Formula & Space group & Method & Unit-cell volume [Å³] & Number of atoms in the cell \\
\hline
SrCa2Bi2 & Cmc21 & r²SCANh & 720.4 & 20 \\